formula  space group  method  Hill Young's modulus EH [GPa]  elastic stiffness coefficient c11 [GPa]  elastic stiffness coefficient c12 [GPa]  elastic stiffness coefficient c13 [GPa]  elastic stiffness coefficient c33 [GPa]  elastic stiffness coefficient c44 [GPa]
tetragonal Co2AgCu  P4mm, No. 99  DFT (PBEsol)  178.3  274.8  93.18  144.7  205.7  90.40